DFT results

compound	symmetry	theory	result
Rb2AgLuF6	I4/m	r2SCAN	number of electrons in occupied 4f states per Lu atom 14; occupied Lu 4f band center relative to the valence band maximum -2.02 eV; number of electrons in occupied 2p states per F atom 5.7; occupied F 2p band center relative to the valence band maximum -3.76 eV
CdSbS2Br	C2/m	r2SCAN	number of electrons in occupied 4d states per Cd atom 10; occupied Cd 4d band center relative to the valence band maximum -7.75 eV; number of electrons in occupied 5s states per Sb atom 1.9; occupied Sb 5s band center relative to the valence band maximum -7.90 eV; number of electrons in occupied 5p states per Sb atom 2.3; number of electrons in occupied 3p states per S atom 4.8
RhPdB	C2/m	r2SCAN	number of electrons in occupied 4d states per Rh atom 8.2; centroid of the occupied Rh 4d PDOS (EF = 0) -2.92 eV; number of electrons in occupied 4d states per Pd atom 9.2; centroid of the occupied Pd 4d PDOS (EF = 0) -3.36 eV; number of electrons in occupied 2p states per B atom 2.3; centroid of the occupied B 2p PDOS (EF = 0) -5.31 eV
MgRuBi	I4/mmm	r2SCAN	number of electrons in occupied 4d states per Ru atom 7.8; centroid of the occupied Ru 4d PDOS (EF = 0) -1.74 eV; number of electrons in occupied 6s states per Bi atom 1.8; centroid of the occupied Bi 6s PDOS (EF = 0) -11.18 eV; number of electrons in occupied 6p states per Bi atom 3.7; centroid of the occupied Bi 6p PDOS (EF = 0) -3.02 eV
HgGaAlS4	I-4	r2SCAN	number of electrons in occupied 5d states per Hg atom 9.9; occupied Hg 5d band center relative to the valence band maximum -5.83 eV; number of electrons in occupied 4s states per Ga atom 0.9; occupied Ga 4s band center relative to the valence band maximum -7.28 eV; number of electrons in occupied 4p states per Ga atom 1.7; number of electrons in occupied 3p states per Al atom 1.6
MoPt2	Immm	r2SCAN	number of electrons in occupied 4d states per Mo atom 5.2; centroid of the occupied Mo 4d PDOS (EF = 0) -3.15 eV; number of electrons in occupied 5d states per Pt atom 8.8; centroid of the occupied Pt 5d PDOS (EF = 0) -4.11 eV
(C6H8N4)I2	C2/m	r2SCAN+rVV10	number of electrons in occupied 5p states per I atom 5.7; occupied I 5p band center relative to the valence band maximum -0.43 eV
Ba3BeON2	P4/mmm	r2SCAN	number of electrons in occupied 5p states per Ba atom 5.9; occupied Ba 5p band center relative to the valence band maximum -12.74 eV; number of electrons in occupied 2p states per O atom 5.3; occupied O 2p band center relative to the valence band maximum -2.89 eV; number of electrons in occupied 2p states per N atom 4.6; occupied N 2p band center relative to the valence band maximum -1.55 eV
V2MoRu	P4/mmm	r2SCAN	number of electrons in occupied 3d states per V atom 3.8; centroid of the occupied V 3d PDOS (EF = 0) -2.39 eV; number of electrons in occupied 4d states per Mo atom 5.4; centroid of the occupied Mo 4d PDOS (EF = 0) -2.62 eV; number of electrons in occupied 4d states per Ru atom 7.3; centroid of the occupied Ru 4d PDOS (EF = 0) -3.36 eV
Hf2AgC	Cmcm	r2SCAN	number of electrons in occupied 5d states per Hf atom 2.9; centroid of the occupied Hf 5d PDOS (EF = 0) -2.66 eV; number of electrons in occupied 4d states per Ag atom 9.7; centroid of the occupied Ag 4d PDOS (EF = 0) -5.11 eV; number of electrons in occupied 2p states per C atom 3.3; centroid of the occupied C 2p PDOS (EF = 0) -3.45 eV
V5Mo4Cr2	P-1	r2SCAN	number of electrons in occupied 3d states per V atom 3.9; centroid of the occupied V 3d PDOS (EF = 0) -1.43 eV; number of electrons in occupied 4d states per Mo atom 5.3; centroid of the occupied Mo 4d PDOS (EF = 0) -2.49 eV; number of electrons in occupied 3d states per Cr atom 5.1; centroid of the occupied Cr 3d PDOS (EF = 0) -1.87 eV
Rb2WBr2Cl4	I4/mmm	r2SCAN+U+rVV10	number of electrons in occupied 4p states per Rb atom 6.0; occupied Rb 4p band center relative to the valence band maximum -9.48 eV; number of electrons in occupied 5d states per W atom 4.2; number of electrons in occupied 4p states per Br atom 5.5; occupied Br 4p band center relative to the valence band maximum -1.64 eV; number of electrons in occupied 3p states per Cl atom 5.5